{"formula": "C6H7NS", "sg": "Pc, No. 7", "xc": "r2SCAN+rVV10", "electron band mass [m₀]": 1.50}
{"formula": "CaSnGeO5", "sg": "C2/c, No. 15", "xc": "r2SCAN meta-GGA", "electron band mass [m₀]": 0.37}
{"formula": "Ca6HfO8", "sg": "Fm-3m", "xc": "TASK", "electron band mass [m₀]": 0.75}
{"formula": "Zn3SiAs2Se2", "sg": "P-4m2, No. 115", "xc": "HSE06 with spin-orbit coupling where it matters, over all directions", "electron band mass [m₀]": 0.17}
{"formula": "AgHgPTe4", "sg": "Pc, No. 7", "xc": "PBEsol+D3(BJ)", "electron band mass [m₀]": 0.07}
{"formula": "LaTaPt2Sn2", "sg": "Pmn21, No. 31", "xc": "r2SCAN meta-GGA", "electron band mass [m₀]": 0.79}
{"formula": "rocksaline MgMoN2", "case": "+1% uniaxial deformation along [11-20], cell otherwise fixed", "xc": "HSE06 hybrid DFT", "electron band mass [m₀]": 0.50}
{"formula": "YTiO3F", "sg": "C2/m", "xc": "r2SCAN meta-GGA", "electron band mass [m₀]": 5.30}
{"formula": "CrNb2O6", "sg": "P42/mnm", "xc": "r2SCAN+U", "electron band mass [m₀]": 1.80}
{"formula": "V2O3", "sg": "Iba2, No. 45", "xc": "r2SCAN+U", "electron band mass [m₀]": 2.50}
{"formula": "Rb2PbCl6", "sg": "P-3m1", "xc": "optB86b-vdW", "electron band mass [m₀]": 0.47}
{"formula": "TlBiMnF6", "sg": "P-31c, No. 163", "xc": "r2SCAN+U", "electron band mass [m₀]": 2.70}
{"formula": "Cs3Rb2KF6", "sg": "C2/m", "xc": "r2SCAN meta-GGA", "electron band mass [m₀]": 0.46}
{"formula": "Pd2P4S5O7", "sg": "P1, No. 1", "xc": "r2SCAN meta-GGA", "remark": "doubtful", "electron band mass [m₀]": 3.05}
{"formula": "La3TaO7", "sg": "Cmmm, No. 65", "xc": "r2SCAN meta-GGA", "electron band mass [m₀]": 1.10}
{"formula": "MnIn2F4", "sg": "I4/mmm, No. 139", "xc": "r2SCAN+U", "electron band mass [m₀]": 0.54}